Calculated properties

compound  symmetry  case  functional  remark  result
BaP  Pbca  at 600 K  r2SCAN+rVV10  -  frequency below which phonons contribute 50% of κ_L in 100 nm grains 42 cm⁻¹; frequency below which phonons contribute 90% of κ_L in 100 nm grains 82 cm⁻¹
SrLa₂RhO₆  P2₁/c, #14  (10-1) slab, top layer O, then O, O and La  DFT-r2SCAN  -  magnetic moment within the atomic spheres of the uppermost Rh atoms 0.52 μ_B
beta-Ga2O3  C2/m  Nb on Ga's site, site 4i at 0.34 0 0.19  r2SCAN with HSE06 band edges  further charges may be stable  (2+/+) charge transition level above the VBM 2.97 eV
La₃Cu₂Zn₂As₄  P-3m1, #164  -  DFT-r2SCAN  -  unscreened Drude ħω_p 2.96 eV; lowest of the three principal unscreened plasma energies 1.94 eV; ħω of the lowest plasmon 14.09 eV; solar energy absorption of an opaque layer 59 %; light transmittance τ_v of a 10 nm layer 34 %; width of the photon-energy range with hyperbolic dispersion 0.07 eV